crystal  space group  functional  result
rhombohedral Cu4SiP  R-3m  r2SCAN+SOC  volume of the unit cell (hexagonal axes) 244.6 Å³; number of atoms in the cell 18
tetragonal Zn2GeSe4  I-42m  r2SCAN+rVV10  volume of the unit cell 335.7 Å³; number of formula units Z 2
cubic intermetallic La7Ac  Fm-3m  DFT (PBEsol)  volume of the unit cell 1113 Å³; number of formula units Z 4
tetragonal barium copper oxide BaCu2O2  I4/mmm  DFT (r2SCAN)  volume of the unit cell (Z = 2) 136.0 Å³; volume per atom 13.60 Å³